DFT results

Task: estimate the r2SCAN meta-GGA result for TiNi7 (space group Fm-3m).
Answer: electric field gradient V_zz at Ti 0.00 ×10²¹ V/m²

Q: What does r2SCAN meta-GGA give for barium platinum tin antimonide (BaPt2SnSb) (space group P21/m, #11)?
A: The electric field gradient V_zz at Sb is 5.72 ×10²¹ V/m², the asymmetry parameter η of the Sb EFG tensor is 0.09, the Sb NQCC (absolute value) is 75.1 MHz and the highest-frequency Sb NQR line is 22.5 MHz.